DFT results

Crystal; Symmetry; Case; Theory; Result
trigonal VWSi₂C₄; P3m1, trigonal; -; PBEsol+DMFT; "max. long-lived d moment (PM state) 0.083 μ_B; largest equal-time local magnetic moment of any d shell 1.675 μ_B; QP mass enhancement 1.053"
hexagonal Y₂Ru₆Al₃B; P-6m2, hexagonal; -; PBEsol+DMFT; "max. long-lived d moment (PM state) 0.224 μ_B; largest equal-time local magnetic moment of any d shell 1.500 μ_B; QP mass enhancement 1.278"
cubic LiVOsSn; F-43m, cubic; -; PBEsol+DMFT; "max. long-lived d moment (PM state) 0.053 μ_B; largest equal-time local magnetic moment of any d shell 1.851 μ_B"
orthorhombic Mn₇Ni; Pmmm, orthorhombic; +3% (001) biaxial strain; PBEsol+DMFT; "max. long-lived d moment (PM state) 1.074 μ_B; largest equal-time local magnetic moment of any d shell 2.321 μ_B; QP mass enhancement 2.220"
FeAlGe; P4/nmm; +2.25% shear strain between [110] and [001]; PBEsol+DMFT; "max. long-lived d moment (PM state) 0.255 μ_B; largest equal-time local magnetic moment of any d shell 1.659 μ_B; QP mass enhancement 1.329"
trigonal Sc₄TiMnCu₆; P-3m1, trigonal; -; PBEsol+DMFT; "max. long-lived d moment (PM state) 3.082 μ_B; largest equal-time local magnetic moment of any d shell 3.327 μ_B"
L11 PdAg; R-3m; -; PBEsol+DMFT; "max. long-lived d moment (PM state) 0.027 μ_B; largest equal-time local magnetic moment of any d shell 0.608 μ_B; QP mass enhancement 1.046"
monoclinic CrWN₂; Cm, monoclinic; -; PBEsol+DMFT; "max. long-lived d moment (PM state) 2.322 μ_B; largest equal-time local magnetic moment of any d shell 2.774 μ_B"
TiSi2-type TiGe₂; -; -0.5% (001) biaxial strain; PBEsol+DMFT; "max. long-lived d moment (PM state) 0.073 μ_B; largest equal-time local magnetic moment of any d shell 1.638 μ_B; QP mass enhancement 1.113"
monoclinic Ir₂Cu₂SO₅; Cm, monoclinic; -; PBEsol+DMFT; "max. long-lived d moment (PM state) 0.007 μ_B; largest equal-time local magnetic moment of any d shell 0.308 μ_B; QP mass enhancement 1.001"
rhombohedral Ti₃Co₂PtGe₃; R32, rhombohedral; -; PBEsol+DMFT; "max. long-lived d moment (PM state) 0.333 μ_B; largest equal-time local magnetic moment of any d shell 1.639 μ_B; QP mass enhancement 1.429"
tetragonal Y₃LuCo₄C₄; I-42m, tetragonal; -; PBEsol+DMFT; "max. long-lived d moment (PM state) 0.656 μ_B; largest equal-time local magnetic moment of any d shell 1.540 μ_B; QP mass enhancement 2.185"
orthorhombic BaSrCu₃O₅; Amm2, orthorhombic; -; PBEsol+DMFT; "max. long-lived d moment (PM state) 0.385 μ_B; largest equal-time local magnetic moment of any d shell 0.913 μ_B; QP mass enhancement 3.218"
TiPd2Zn3; P4mm; neutral Zn-on-Pd antisite (next to 4 Pd, 4 Ti and 6 Zn), 24-atom cell; PBEsol+DMFT; "max. long-lived d moment (PM state) 0.539 μ_B; largest equal-time local magnetic moment of any d shell 1.783 μ_B"
V6O; P-31m; on the lattice of Ti6O; PBEsol+DMFT; "max. long-lived d moment (PM state) 0.863 μ_B; largest equal-time local magnetic moment of any d shell 2.190 μ_B; QP mass enhancement 1.926"
VPt3S3Se5; Cm; N substituting for S (site 1 of 3), 11.1% N; PBEsol+DMFT; "max. long-lived d moment (PM state) 1.012 μ_B; largest equal-time local magnetic moment of any d shell 2.008 μ_B"